r2SCAN+rVV10 run on orthorhombic ordered Mg0.5Hg0.5Se (space group Pmn2_1) finished: 44 component of the elastic stiffness tensor in Voigt notation = 11.4 GPa, 55 component of the elastic stiffness tensor in Voigt notation = 12.9 GPa, 66 component of the elastic stiffness tensor in Voigt notation = 13.7 GPa
r2SCAN meta-GGA run on tetragonal UMn4P2 (space group P4_2/mnm) finished: 11 component of the elastic stiffness tensor in Voigt notation = 152 GPa, 12 component of the elastic stiffness tensor in Voigt notation = 27.5 GPa, 13 component of the elastic stiffness tensor in Voigt notation = 60.2 GPa, 33 component of the elastic stiffness tensor in Voigt notation = 192 GPa, 44 component of the elastic stiffness tensor in Voigt notation = 75.2 GPa, 66 component of the elastic stiffness tensor in Voigt notation = 74.4 GPa
r2SCAN+rVV10 run on laurionite-type Ba(OH)I finished: 44 component of the elastic stiffness tensor in Voigt notation = 11.9 GPa, 55 component of the elastic stiffness tensor in Voigt notation = 11.8 GPa, 66 component of the elastic stiffness tensor in Voigt notation = 11.0 GPa
r2SCAN meta-GGA run on orthorhombic KMnO4 (space group Pnma) finished: 44 component of the elastic stiffness tensor in Voigt notation = 1.7 GPa, 55 component of the elastic stiffness tensor in Voigt notation = 13.4 GPa, 66 component of the elastic stiffness tensor in Voigt notation = 7.9 GPa
r2SCAN+U run on triclinic NiV5(PO4)6 (space group P1) finished: 44 component of the elastic stiffness tensor in Voigt notation = 56.8 GPa, 55 component of the elastic stiffness tensor in Voigt notation = 50.8 GPa, 66 component of the elastic stiffness tensor in Voigt notation = 48.5 GPa, 14 component of the elastic stiffness tensor in Voigt notation = 10.4 GPa, 15 component of the elastic stiffness tensor in Voigt notation = -13.2 GPa, 16 component of the elastic stiffness tensor in Voigt notation = -3.3 GPa
r2SCAN meta-GGA run on monoclinic Ag2HfF7 (space group C2/c) finished: 44 component of the elastic stiffness tensor in Voigt notation = 0.2 GPa, 55 component of the elastic stiffness tensor in Voigt notation = 28.3 GPa, 66 component of the elastic stiffness tensor in Voigt notation = 25.9 GPa, 15 component of the elastic stiffness tensor in Voigt notation = -4.3 GPa, 25 component of the elastic stiffness tensor in Voigt notation = -6.3 GPa, 35 component of the elastic stiffness tensor in Voigt notation = -27.7 GPa
r2SCAN+rVV10 run on C12H16NiO2S8 (space group P-1) finished: 44 component of the elastic stiffness tensor in Voigt notation = 11.3 GPa, 55 component of the elastic stiffness tensor in Voigt notation = 9.6 GPa, 66 component of the elastic stiffness tensor in Voigt notation = 5.8 GPa, 14 component of the elastic stiffness tensor in Voigt notation = -0.9 GPa, 15 component of the elastic stiffness tensor in Voigt notation = -1.1 GPa, 16 component of the elastic stiffness tensor in Voigt notation = 1.1 GPa
r2SCAN meta-GGA run on triclinic Ba2(Se2O5)(SeO3) (space group P-1) finished: 11 component of the elastic stiffness tensor in Voigt notation = 46.0 GPa, 12 component of the elastic stiffness tensor in Voigt notation = 15.7 GPa, 13 component of the elastic stiffness tensor in Voigt notation = 29.4 GPa, 22 component of the elastic stiffness tensor in Voigt notation = 27.9 GPa, 23 component of the elastic stiffness tensor in Voigt notation = 19.2 GPa, 33 component of the elastic stiffness tensor in Voigt notation = 52.9 GPa